Q: What does DFT (r2SCAN) give for RbNd2CuS4 in Cmcm, #63?
A: The average QTAIM charge of Rb is 0.82 e, the average QTAIM charge of Nd is 1.94 e, the average QTAIM charge of Cu is 0.45 e and the average QTAIM charge of S is -1.29 e.

Q: What does DFT (r2SCAN) give for Pd4AlGe in Pmc21?
A: The average QTAIM charge of Pd is -0.59 e, the average QTAIM charge of Al is 1.90 e and the average QTAIM charge of Ge is 0.47 e.

Task: estimate the DFT (r2SCAN) result for ScRhSi2 in Pnma, #62.
Answer: average QTAIM charge of Sc 1.56 e, average QTAIM charge of Rh -1.26 e and average QTAIM charge of Si -0.15 e

Q: What does r2SCAN+rVV10 give for CdZrCl6 in P-31m?
A: The average QTAIM charge of Cd is 1.20 e, the average QTAIM charge of Zr is 2.45 e and the average QTAIM charge of Cl is -0.61 e.